First-principles data

| Compound | Symmetry | Theory | Result |
|---|---|---|---|
| AmMoN3 | C2/c | DFT (r2SCAN) | states at the Fermi level per eV per atom of its element (Am 6d) 0.056; states at the Fermi level per eV per atom of its element (Am 5f) 1.41; states at the Fermi level per eV per atom of its element (Mo 4d) 0.14; states at the Fermi level per eV per atom of its element (N 2p) 0.10 |
| Y3InO | I4/mmm | DFT (r2SCAN) | states at the Fermi level per eV per atom of its element (Y 4d) 0.74; states at the Fermi level per eV per atom of its element (In 5s) 0.014; states at the Fermi level per eV per atom of its element (In 5p) 0.22; states at the Fermi level per eV per atom of its element (O 2p) 0.049 |
| Pt5AlSn | P4/mmm | DFT (r2SCAN) | states at the Fermi level per eV per atom of its element (Pt 5d) 0.47; states at the Fermi level per eV per atom of its element (Al 3p) 0.11; states at the Fermi level per eV per atom of its element (Sn 5s) 0.024; states at the Fermi level per eV per atom of its element (Sn 5p) 0.25 |
| Pd6Ag5As | Immm | DFT (r2SCAN) | states at the Fermi level per eV per atom of its element (Pd 4d) 0.23; states at the Fermi level per eV per atom of its element (Ag 4d) 0.049; states at the Fermi level per eV per atom of its element (As 4s) 0.069; states at the Fermi level per eV per atom of its element (As 4p) 0.49 |
| La8Co2Rh3 | C2/m | DFT (r2SCAN) | states at the Fermi level per eV per atom of its element (La 5d) 0.56; states at the Fermi level per eV per atom of its element (La 4f) 0.054; states at the Fermi level per eV per atom of its element (Co 3d) 0.23; states at the Fermi level per eV per atom of its element (Rh 4d) 0.11 |
| C15 PrNi2 | - | DFT (r2SCAN) | states at the Fermi level per eV per atom of its element (Pr 5d) 0.29; states at the Fermi level per eV per atom of its element (Ni 3d) 0.34 |
| Zr2Ti4Ga3N3 | C2/c | DFT (r2SCAN) | states at the Fermi level per eV per atom of its element (Zr 4d) 0.44; states at the Fermi level per eV per atom of its element (Ti 3d) 0.70; states at the Fermi level per eV per atom of its element (Ga 4s) 0.021; states at the Fermi level per eV per atom of its element (Ga 4p) 0.11; states at the Fermi level per eV per atom of its element (N 2p) 0.048 |
| La2Ni3PtSn4 | P-4m2 | DFT (r2SCAN) | states at the Fermi level per eV per atom of its element (La 5d) 0.79; states at the Fermi level per eV per atom of its element (La 4f) 0.093; states at the Fermi level per eV per atom of its element (Ni 3d) 0.62; states at the Fermi level per eV per atom of its element (Pt 5d) 0.40; states at the Fermi level per eV per atom of its element (Sn 5s) 0.038; states at the Fermi level per eV per atom of its element (Sn 5p) 0.39 |
| Cr2Pd5Pt5 | C2/m | DFT (r2SCAN) | states at the Fermi level per eV per atom of its element (Cr 3d) 1.49; states at the Fermi level per eV per atom of its element (Pd 4d) 1.02; states at the Fermi level per eV per atom of its element (Pt 5d) 1.15 |
| TaRh | P4/mmm | DFT (r2SCAN) | states at the Fermi level per eV per atom of its element (Ta 5d) 0.87; states at the Fermi level per eV per atom of its element (Rh 4d) 0.37 |
| MgCr6Ge6 | Amm2 | DFT (r2SCAN) | states at the Fermi level per eV per atom of its element (Cr 3d) 0.35; states at the Fermi level per eV per atom of its element (Ge 4s) 0.023; states at the Fermi level per eV per atom of its element (Ge 4p) 0.14 |
| BaNi2Ir | R-3m | DFT (r2SCAN) | states at the Fermi level per eV per atom of its element (Ba 5d) 0.11; states at the Fermi level per eV per atom of its element (Ni 3d) 1.40; states at the Fermi level per eV per atom of its element (Ir 5d) 1.88 |
| Zr6Co2Ru | Immm | DFT (r2SCAN) | states at the Fermi level per eV per atom of its element (Zr 4d) 0.91; states at the Fermi level per eV per atom of its element (Co 3d) 0.56; states at the Fermi level per eV per atom of its element (Ru 4d) 0.34 |
| CsCuZrTeS2 | Cmcm | r2SCAN+rVV10 | states at the Fermi level per eV per atom of its element (Cu 3d) 0.011; states at the Fermi level per eV per atom of its element (Zr 4d) 0.16; states at the Fermi level per eV per atom of its element (Te 5s) 0.001; states at the Fermi level per eV per atom of its element (Te 5p) 0.030; states at the Fermi level per eV per atom of its element (S 3p) 0.011 |
| Ba3LaRh2O9 | P-3m1 | DFT (r2SCAN) | states at the Fermi level per eV per atom of its element (Ba 5d) 0.074; states at the Fermi level per eV per atom of its element (La 5d) 0.033; states at the Fermi level per eV per atom of its element (La 4f) 0.022; states at the Fermi level per eV per atom of its element (Rh 4d) 1.29; states at the Fermi level per eV per atom of its element (O 2p) 0.22 |
| Sr2PdGa3Sn4 | P-4m2 | DFT (r2SCAN) | states at the Fermi level per eV per atom of its element (Sr 4d) 0.28; states at the Fermi level per eV per atom of its element (Pd 4d) 0.23; states at the Fermi level per eV per atom of its element (Ga 4s) 0.10; states at the Fermi level per eV per atom of its element (Ga 4p) 0.25; states at the Fermi level per eV per atom of its element (Sn 5s) 0.073; states at the Fermi level per eV per atom of its element (Sn 5p) 0.39 |
| LaRu2PN | Cmcm | DFT (r2SCAN) | states at the Fermi level per eV per atom of its element (La 5d) 0.27; states at the Fermi level per eV per atom of its element (La 4f) 0.14; states at the Fermi level per eV per atom of its element (Ru 4d) 0.94; states at the Fermi level per eV per atom of its element (P 3p) 0.13; states at the Fermi level per eV per atom of its element (N 2p) 0.35 |
| TlMn3(CO3)4 | R32 | r2SCAN+U | states at the Fermi level per eV per atom of its element (Tl 6s) 0.058; states at the Fermi level per eV per atom of its element (Tl 6p) 0.001; states at the Fermi level per eV per atom of its element (Mn 3d) 0.12; states at the Fermi level per eV per atom of its element (C 2p) 0.003; states at the Fermi level per eV per atom of its element (O 2p) 0.042 |
| ScMgAu2Zn2 | P-3m1 | DFT (r2SCAN) | states at the Fermi level per eV per atom of its element (Sc 3d) 1.24; states at the Fermi level per eV per atom of its element (Au 5d) 0.064; states at the Fermi level per eV per atom of its element (Zn 3d) 0.007 |
| La3Cu2In3 | C2/m | DFT (r2SCAN) | states at the Fermi level per eV per atom of its element (La 5d) 1.22; states at the Fermi level per eV per atom of its element (La 4f) 0.11; states at the Fermi level per eV per atom of its element (Cu 3d) 0.15; states at the Fermi level per eV per atom of its element (In 5s) 0.045; states at the Fermi level per eV per atom of its element (In 5p) 0.59 |
| MgPt4Cu3 | Pmma | DFT (r2SCAN) | states at the Fermi level per eV per atom of its element (Pt 5d) 0.46; states at the Fermi level per eV per atom of its element (Cu 3d) 0.20 |
| Sr2Cu3AuAl4 | P-4m2 | DFT (r2SCAN) | states at the Fermi level per eV per atom of its element (Sr 4d) 0.57; states at the Fermi level per eV per atom of its element (Cu 3d) 0.097; states at the Fermi level per eV per atom of its element (Au 5d) 0.10; states at the Fermi level per eV per atom of its element (Al 3p) 0.57 |
| Y4BiAsTe2 | P2/m | r2SCAN+rVV10 | states at the Fermi level per eV per atom of its element (Te 5p) 0.084 |
| Pt12AgZn3 | P4/mmm | DFT (r2SCAN) | states at the Fermi level per eV per atom of its element (Pt 5d) 0.86; states at the Fermi level per eV per atom of its element (Ag 4d) 0.13; states at the Fermi level per eV per atom of its element (Zn 3d) 0.014 |
| TaNiB3 | Cmcm | DFT (r2SCAN) | states at the Fermi level per eV per atom of its element (Ta 5d) 0.46; states at the Fermi level per eV per atom of its element (Ni 3d) 0.97; states at the Fermi level per eV per atom of its element (B 2p) 0.15 |
| LaPdGaN | P4/nmm | DFT (r2SCAN) | states at the Fermi level per eV per atom of its element (La 5d) 0.35; states at the Fermi level per eV per atom of its element (La 4f) 0.062; states at the Fermi level per eV per atom of its element (Pd 4d) 0.20; states at the Fermi level per eV per atom of its element (Ga 4s) 0.077; states at the Fermi level per eV per atom of its element (Ga 4p) 0.32; states at the Fermi level per eV per atom of its element (N 2p) 0.13 |
| La2Mn2Ni15 | R-3m | DFT (r2SCAN) | states at the Fermi level per eV per atom of its element (La 5d) 0.28; states at the Fermi level per eV per atom of its element (La 4f) 0.047; states at the Fermi level per eV per atom of its element (Mn 3d) 0.25; states at the Fermi level per eV per atom of its element (Ni 3d) 0.78 |
| Ca3MgAu6Ge4 | Imm2 | DFT (r2SCAN) | states at the Fermi level per eV per atom of its element (Ca 3d) 0.21; states at the Fermi level per eV per atom of its element (Au 5d) 0.060; states at the Fermi level per eV per atom of its element (Ge 4s) 0.037; states at the Fermi level per eV per atom of its element (Ge 4p) 0.24 |
| PdNb3S6 | R-3 | DFT (r2SCAN) | states at the Fermi level per eV per atom of its element (Pd 4d) 0.76; states at the Fermi level per eV per atom of its element (Nb 4d) 1.45; states at the Fermi level per eV per atom of its element (S 3p) 0.29 |
| NiGaSn | F-43m | DFT (r2SCAN) | states at the Fermi level per eV per atom of its element (Ni 3d) 0.26; states at the Fermi level per eV per atom of its element (Ga 4s) 0.050; states at the Fermi level per eV per atom of its element (Ga 4p) 0.24; states at the Fermi level per eV per atom of its element (Sn 5s) 0.043; states at the Fermi level per eV per atom of its element (Sn 5p) 0.29 |
| Sc4Pd2CuIn | R-3m | DFT (r2SCAN) | states at the Fermi level per eV per atom of its element (Sc 3d) 0.73; states at the Fermi level per eV per atom of its element (Pd 4d) 0.20; states at the Fermi level per eV per atom of its element (Cu 3d) 0.076; states at the Fermi level per eV per atom of its element (In 5s) 0.041; states at the Fermi level per eV per atom of its element (In 5p) 0.27 |
| Sr4Pd4Al | P4_2/n | DFT (r2SCAN) | states at the Fermi level per eV per atom of its element (Sr 4d) 0.48; states at the Fermi level per eV per atom of its element (Pd 4d) 0.14; states at the Fermi level per eV per atom of its element (Al 3p) 0.73 |